DFT results

According to PET-MAD-S 1.6 (machine-learned potential), Mg3Ir (P63/mmc) has a cell volume V (8 atoms) of 146.9 Å³. At the CHGNet 0.3.0 (machine-learned potential) level, In2VAsO8 (I-4) shows a volume of the conventional unit cell (24 atoms) of 273.9 Å³. According to DFT-HSE06, Cr6O (P-31m) has a unit cell volume of 73.71 Å³ and a number of formula units Z of 1. According to PET-OMat-S+D3(BJ) (machine-learned potential), MgZnS2 (Pna21) has a unit cell volume of 333.8 Å³, a number of formula units Z of 4 and a volume per atom of 20.86 Å³. At the r2SCAN+rVV10 level, Hf9Ta10O16H13 (I-4m2) shows a cell volume of 989.8 Å³ and a number of formula units Z of 2. According to DFT-HSE06, Zr4GeC2As (P-6m2) has a cell volume (8 atoms) of 130.5 Å³. According to DFT-PBEsol, CsLiSnN2 (P-4m2) has a unit cell volume of 94.99 Å³, a number of formula units Z of 1 and a volume per atom of 19.00 Å³. According to r2SCAN-L, FeCoPd2P2 (P-4m2) has a unit-cell volume (6 atoms) of 76.57 Å³. According to DFT-PBEsol, NbV2Pd3 (P4/mmm) has a conventional cell volume (6 atoms) of 85.98 Å³ and a volume per atom of 14.33 Å³. At the BEEF-vdW level, Al2SiO4(OH)2 (Pnma) shows a unit cell volume of 370.0 Å³ and a number of atoms in the cell of 44. At the DFT-r2SCAN level, CaSi(BO3)2 (R-3) shows a cell volume V (hexagonal axes) of 282.6 Å³ and a number of atoms in the cell of 30. According to HSEsol, BaSrIrGa (R3m) has a cell volume V (hexagonal axes) of 408.3 Å³ and a number of atoms in the cell of 12.